DFT results

tetragonal InAl4P4As (space group I-4, #82), cell parameters taken from GaAl4P4As by PBEsol+D3(BJ) => theoretical smallest direct gap 1.886 eV
GaN, +3% (11-20) biaxial strain by DD-r2SCANH => theoretical smallest direct gap 3.065 eV; vs experiment: unstrained GaN (2H, P63mc): band gap 3.4 eV
InAlS3 (space group Cmc21), sheet, 2 layers by DFT (LDA) => theoretical smallest direct gap 1.994 eV
2H-BaNiO3 (space group P63/mmc), +1% biaxial strain in the (11-20) plane by TPSSh => theoretical smallest direct gap 2.619 eV
rhombohedral Sc2InAlN4 (space group R-3m, #166), ε_biax = +1.5% in the (0001) plane, all other strains zero by DD-r2SCANH => theoretical smallest direct gap 3.455 eV
monoclinic Ga3PAsSb (space group Cm, #8), cell parameters taken from Al3PAsSb by DFT-HSE06 => theoretical smallest direct gap 1.089 eV
alpha-Mg2V2O7 (space group P21/c) by N12 => theoretical smallest direct gap 3.064 eV
cubic HfPtSi (space group F-43m, #216), ε_[001] = +2%, uniaxial by PBE0 => theoretical smallest direct gap 3.615 eV
hexagonal Ca4Nb2O9 (space group P6_3/m, #176) by DFT-HSE06 => theoretical smallest direct gap 5.764 eV
hexagonal InBr2I (space group P6_3/mmc, #194) by MS2 => theoretical smallest direct gap 1.506 eV
tetragonal Al4CN2O (space group I-42m, #121), at a pressure of 3 GPa by DFT-r2SCAN => theoretical smallest direct gap 3.024 eV
rhombohedral Ge3C (space group R-3m, #166), (11-20) slab, film thickness 3.6 Å by DFT-HSE06 => theoretical smallest direct gap 0.558 eV
cubic CrAl (space group Fd-3m, #227), ε_biax = +3% in the (110) plane, all other strains zero by HISS => theoretical smallest direct gap 1.901 eV, largest spin moment on one atom 3.471 μB
InAlO3 (space group P63/mmc) by DFT-PBEsol => theoretical smallest direct gap 2.595 eV
Ga2TeSe, 2D form, untwisted bilayer, Se facing a hollow of the other layer by DFT-r2SCAN => theoretical smallest direct gap 1.360 eV
orthorhombic Ba4SeTe3 (space group Pmmm, #47), ε_biax = -2.4% in the (001) plane, all other strains zero by DFT-HSE06 => theoretical smallest direct gap 2.229 eV